First-principles data

Q: What does r²SCAN give for tetragonal Ba2Pt3AuSi4 (P-4m2, tetragonal)?
A: The Ba 5d partial density of states at the Fermi level per eV per Ba atom is 0.52, the Pt 5d partial density of states at the Fermi level per eV per Pt atom is 0.27, the Au 5d partial density of states at the Fermi level per eV per Au atom is 0.16 and the Si 3p partial density of states at the Fermi level per eV per Si atom is 0.55.

Task: estimate the r²SCAN result for tetragonal Ca2Cu3AgAl4 (P-4m2, tetragonal).
Answer: Ca 3d partial density of states at the Fermi level per eV per Ca atom 0.50, Cu 3d partial density of states at the Fermi level per eV per Cu atom 0.10, Ag 4d partial density of states at the Fermi level per eV per Ag atom 0.075 and Al 3p partial density of states at the Fermi level per eV per Al atom 0.65

Task: estimate the r²SCAN result for Ag3Au3Al2 (P-62m).
Answer: Ag 4d partial density of states at the Fermi level per eV per Ag atom 0.032, Au 5d partial density of states at the Fermi level per eV per Au atom 0.068 and Al 3p partial density of states at the Fermi level per eV per Al atom 0.28

Task: estimate the r²SCAN result for trigonal Zr2CuAuGa2 (P3m1, trigonal).
Answer: Zr 4d partial density of states at the Fermi level per eV per Zr atom 0.59, Cu 3d partial density of states at the Fermi level per eV per Cu atom 0.088, Au 5d partial density of states at the Fermi level per eV per Au atom 0.078, Ga 4s partial density of states at the Fermi level per eV per Ga atom 0.005 and Ga 4p partial density of states at the Fermi level per eV per Ga atom 0.10

Q: What does r²SCAN give for monoclinic Sr2IrZn2 (C2/m, monoclinic)?
A: The Sr 4d partial density of states at the Fermi level per eV per Sr atom is 0.49, the Ir 5d partial density of states at the Fermi level per eV per Ir atom is 0.37 and the Zn 3d partial density of states at the Fermi level per eV per Zn atom is 0.008.

Q: What does r²SCAN give for orthorhombic Ca2Ir2Pt (Immm, orthorhombic)?
A: The Ca 3d partial density of states at the Fermi level per eV per Ca atom is 0.11, the Ir 5d partial density of states at the Fermi level per eV per Ir atom is 0.53 and the Pt 5d partial density of states at the Fermi level per eV per Pt atom is 0.22.

Task: estimate the r²SCAN result for tetragonal Ir2InB2 (I4/mmm, tetragonal).
Answer: Ir 5d partial density of states at the Fermi level per eV per Ir atom 0.57, In 5s partial density of states at the Fermi level per eV per In atom 0.016, In 5p partial density of states at the Fermi level per eV per In atom 0.16 and B 2p partial density of states at the Fermi level per eV per B atom 0.14

Task: estimate the r²SCAN result for Sr3IrZn3 (C2/m).
Answer: Sr 4d partial density of states at the Fermi level per eV per Sr atom 0.65, Ir 5d partial density of states at the Fermi level per eV per Ir atom 0.44 and Zn 3d partial density of states at the Fermi level per eV per Zn atom 0.007

Q: What does r²SCAN give for Y5TiP6 (C2/m)?
A: The Y 4d partial density of states at the Fermi level per eV per Y atom is 0.21, the Ti 3d partial density of states at the Fermi level per eV per Ti atom is 0.98 and the P 3p partial density of states at the Fermi level per eV per P atom is 0.075.

Task: estimate the r²SCAN result for orthorhombic Sc3PtGa2AlGe2 (Amm2, orthorhombic).
Answer: Ge 4p partial density of states at the Fermi level per eV per Ge atom 0.15

Q: What does r²SCAN give for monoclinic Y6RhS5 (C2/m, monoclinic)?
A: The Y 4d partial density of states at the Fermi level per eV per Y atom is 0.85, the Rh 4d partial density of states at the Fermi level per eV per Rh atom is 0.23 and the S 3p partial density of states at the Fermi level per eV per S atom is 0.068.

Task: estimate the r²SCAN result for tetragonal GdOs2Al2B (P4/mmm, tetragonal).
Answer: Gd 5d partial density of states at the Fermi level per eV per Gd atom 0.44, Gd 4f partial density of states at the Fermi level per eV per Gd atom 0.039, Os 5d partial density of states at the Fermi level per eV per Os atom 0.50, Al 3p partial density of states at the Fermi level per eV per Al atom 0.19 and B 2p partial density of states at the Fermi level per eV per B atom 0.050